SevenNet-0 (machine-learned potential) predicts that InGaNb2O8 (space group P2) has a S-wave velocity of the polycrystalline material of 3.040 km s⁻¹ and a Debye temperature Θ_D from the average sound velocity of 446.4 K.
r2SCAN gives SrGe4O9 (space group P321) a calculated smallest direct gap of 4.05 eV.
PBEsol gives LaCu2P2 (space group P-3m1) a frequency of the lowest Γ-point optical mode (negative values denote imaginary frequencies) of 87.86 cm⁻¹, a phonon-limited basal-plane resistivity at room temperature of 21.06 μΩ cm, a phonon contribution to the c-axis resistivity at room temperature of 22.16 μΩ cm, an EPC constant λ of 0.350 and an electron mean free path (EMFP) at room temperature of 6.990 nm.
r2SCAN gives La2InAl2 (space group P4/mbm) a mean Bader basin volume V_Bader of La of 25.9 Å^3, a mean Bader basin volume V_Bader of In of 34.6 Å^3 and a mean Bader basin volume V_Bader of Al of 25.1 Å^3.
r²SCAN shifted to the HSE06 gap predicts that GaPO3Se (space group P1) has a refractive index n (λ → ∞) of 1.81, an optical dielectric constant of 3.29, a refractive index at a wavelength of 589 nm of 1.85, a long-wavelength birefringence of 0.262, a birefringence at 589 nm of 0.291 and an Abbe's number of 33.
BEEF-vdW gives Ba3HfZr2Sb6 (space group C2/m) a formation energy of -0.76 eV atom⁻¹.
HSE06+SOC gives holes in the valence band of olivine-type Mg2SnS4 a 300 K Seebeck coefficient when doped to 1e+18 carriers per cubic centimeter of 608 μV K⁻¹, a 300 K Seebeck coefficient when doped to 1e+19 carriers per cubic centimeter of 412 μV K⁻¹, a 300 K Seebeck coefficient when doped to 1e+20 carriers per cubic centimeter of 236 μV K⁻¹ and a 300 K Seebeck coefficient when doped to 1e+21 carriers per cubic centimeter of 89 μV K⁻¹.
r²SCAN+SOC gives W3N (space group P6322) (on the lattice of Ti3N) a density of states N(E) averaged over approximately E_F ± 0.2 eV of 0.509 states/eV per atom.